DFT results

Within G0W0 from r2SCAN, before the exciton, NaTlS3 (Cm) is found to have a theoretical G0W0 band gap without excitonic effects of 2.33 eV.